| Crystal | Symmetry | Method | Result |
|---|---|---|---|
| NaAlSeS | Cc | r²SCAN | magnitude of the S quadrupole coupling constant 10.7 MHz; highest ν_NQR(S) 5.81 MHz |
| RbSb₅V₃ | No. 191 | r2SCAN+rVV10 | magnitude of the V quadrupole coupling constant 7.83 MHz; highest ν_NQR(V) 1.63 MHz |
| BeBiF₆K | No. 11 | r²SCAN | magnitude of the Bi quadrupole coupling constant 72.8 MHz; highest ν_NQR(Bi) 11.2 MHz; Vzz(Be) -0.092 ×10²¹ V/m²; EFG asymmetry parameter η at the Be site 0.74; magnitude of the Be quadrupole coupling constant 0.118 MHz; highest ν_NQR(Be) 0.064 MHz |
| ordered Cs₀.₂₅Rb₀.₅K₀.₂₅I | No. 10 | r2SCAN+rVV10 | magnitude of the K quadrupole coupling constant 0.304 MHz; highest ν_NQR(K) 0.155 MHz |
| BaSrPdCu | R3m | r2SCAN+rVV10 | magnitude of the Sr quadrupole coupling constant 5.46 MHz; highest ν_NQR(Sr) 0.910 MHz; Vzz(Pd) 8.30 ×10²¹ V/m²; EFG asymmetry parameter η at the Pd site 0.00; magnitude of the Pd quadrupole coupling constant 132 MHz; highest ν_NQR(Pd) 39.7 MHz |
| Br₃ClTc | No. 9 | r2SCAN+rVV10 | magnitude of the Cl quadrupole coupling constant 31.8 MHz; highest ν_NQR(Cl) 16.0 MHz |
| Br₄Cl₂SeTl₂ | No. 139 | r2SCAN+rVV10 | magnitude of the Br quadrupole coupling constant 322 MHz; highest ν_NQR(Br) 161 MHz; Vzz(Cl) 20.8 ×10²¹ V/m²; EFG asymmetry parameter η at the Cl site 0.00; magnitude of the Cl quadrupole coupling constant 41.1 MHz; highest ν_NQR(Cl) 20.5 MHz |
| SrLaIn4 | Imm2 | r²SCAN | magnitude of the La quadrupole coupling constant 9.41 MHz; highest ν_NQR(La) 1.98 MHz |
| CaCl₂·2H₂O | No. 60 | r2SCAN+rVV10 | magnitude of the O quadrupole coupling constant 9.09 MHz; highest ν_NQR(O) 2.51 MHz; Vzz(Cl) -2.13 ×10²¹ V/m²; EFG asymmetry parameter η at the Cl site 0.61; magnitude of the Cl quadrupole coupling constant 4.20 MHz; highest ν_NQR(Cl) 2.23 MHz |
| C₁₂H₁₂F₅NO₄Ti | No. 2 | r2SCAN+rVV10 | magnitude of the Ti quadrupole coupling constant 28.9 MHz; highest ν_NQR(Ti) 5.94 MHz |
| NaBeAsO4 | I-4 | r²SCAN | magnitude of the Be quadrupole coupling constant 0.099 MHz; highest ν_NQR(Be) 0.050 MHz; Vzz(As) 0.94 ×10²¹ V/m²; EFG asymmetry parameter η at the As site 0.00; magnitude of the As quadrupole coupling constant 7.09 MHz; highest ν_NQR(As) 3.55 MHz |
| KNbO₆W | No. 46 | r²SCAN | magnitude of the Nb quadrupole coupling constant 36.7 MHz; highest ν_NQR(Nb) 5.83 MHz; Vzz(W) 32.7 ×10²¹ V/m²; EFG asymmetry parameter η at the W site 0.02 |
| NaCuHf2Se5 | Cmcm | r²SCAN | magnitude of the Cu quadrupole coupling constant 4.53 MHz; highest ν_NQR(Cu) 2.27 MHz; Vzz(Hf) 5.30 ×10²¹ V/m²; EFG asymmetry parameter η at the Hf site 0.73; magnitude of the Hf quadrupole coupling constant 432 MHz; highest ν_NQR(Hf) 87.2 MHz |
| C4H8ClCuOS | P21/c | r2SCAN+rVV10 | magnitude of the O quadrupole coupling constant 11.4 MHz; highest ν_NQR(O) 3.06 MHz; Vzz(S) -16.9 ×10²¹ V/m²; EFG asymmetry parameter η at the S site 0.60; magnitude of the S quadrupole coupling constant 28.4 MHz; highest ν_NQR(S) 15.0 MHz |
| Ba₂Ge₂Sr | No. 71 | r²SCAN | magnitude of the Sr quadrupole coupling constant 119 MHz; highest ν_NQR(Sr) 19.8 MHz; Vzz(Ge) 12.5 ×10²¹ V/m²; EFG asymmetry parameter η at the Ge site 0.44; magnitude of the Ge quadrupole coupling constant 59.3 MHz; highest ν_NQR(Ge) 9.74 MHz |
| La2Ni2ZnGa3 | Cmmm | r²SCAN | magnitude of the Ni quadrupole coupling constant 13.9 MHz; highest ν_NQR(Ni) 7.02 MHz; Vzz(Zn) -8.31 ×10²¹ V/m²; EFG asymmetry parameter η at the Zn site 0.31; magnitude of the Zn quadrupole coupling constant 24.5 MHz; highest ν_NQR(Zn) 7.22 MHz |
| MgMnIn2Br6 | P-1 | r2SCAN+U+rVV10 | magnitude of the Mn quadrupole coupling constant 10.6 MHz; highest ν_NQR(Mn) 3.13 MHz; Vzz(In) -1.78 ×10²¹ V/m²; EFG asymmetry parameter η at the In site 0.25; magnitude of the In quadrupole coupling constant 33.2 MHz; highest ν_NQR(In) 5.50 MHz |
| Ge₄InNi₂Y₄ | No. 12 | r²SCAN | magnitude of the In quadrupole coupling constant 158 MHz; highest ν_NQR(In) 25.9 MHz |
| RbGdTe2O8 | C2/c | r²SCAN | magnitude of the Gd quadrupole coupling constant 194 MHz; highest ν_NQR(Gd) 106 MHz; Vzz(Te) 12.7 ×10²¹ V/m²; EFG asymmetry parameter η at the Te site 0.92 |
| T′-CuLa₂O₄ | - | r²SCAN | magnitude of the Cu quadrupole coupling constant 20.7 MHz; highest ν_NQR(Cu) 10.4 MHz |
| C₁₇H₁₃BrClNO | No. 2 | r2SCAN+rVV10 | magnitude of the N quadrupole coupling constant 4.07 MHz; highest ν_NQR(N) 3.41 MHz; Vzz(Br) 71.6 ×10²¹ V/m²; EFG asymmetry parameter η at the Br site 0.10; magnitude of the Br quadrupole coupling constant 535 MHz; highest ν_NQR(Br) 268 MHz |
| Ba3AlSe4Cl | Pnma | r2SCAN+rVV10 | magnitude of the Cl quadrupole coupling constant 4.94 MHz; highest ν_NQR(Cl) 2.77 MHz |
| CoMn₂V₈ | No. 12 | r²SCAN | magnitude of the Co quadrupole coupling constant 14.1 MHz; highest ν_NQR(Co) 2.99 MHz |
| GaScSr₂Te₅ | No. 36 | r2SCAN+rVV10 | magnitude of the Ga quadrupole coupling constant 15.9 MHz; highest ν_NQR(Ga) 8.63 MHz |
| Br₈Ga₂Mn | No. 12 | r2SCAN+U+rVV10 | magnitude of the Ga quadrupole coupling constant 16.3 MHz; highest ν_NQR(Ga) 8.65 MHz |
| BaBr₈In₆ | No. 147 | r2SCAN+rVV10 | magnitude of the In quadrupole coupling constant 112 MHz; highest ν_NQR(In) 18.7 MHz |
| CrPt2Zn | I4/mmm | r²SCAN | magnitude of the Zn quadrupole coupling constant 4.20 MHz; highest ν_NQR(Zn) 1.26 MHz |
| Al₅NbTi₂ | No. 139 | r²SCAN | magnitude of the Nb quadrupole coupling constant 23.3 MHz; highest ν_NQR(Nb) 3.88 MHz |
| C₁₄H₁₂Br₂HgN₂O₄ | No. 15 | r2SCAN+rVV10 | magnitude of the Br quadrupole coupling constant 306 MHz; highest ν_NQR(Br) 153 MHz |
| BaTiTeO6 | P312 | r²SCAN | magnitude of the O quadrupole coupling constant 5.61 MHz; highest ν_NQR(O) 1.68 MHz |
| NiO₄Sb | No. 109 | r2SCAN+U | magnitude of the Sb quadrupole coupling constant 100 MHz; highest ν_NQR(Sb) 28.3 MHz |
| α-CrHO₂ | No. 160 | r2SCAN+U+rVV10 | magnitude of the H quadrupole coupling constant 0.101 MHz; highest ν_NQR(H) 0.076 MHz |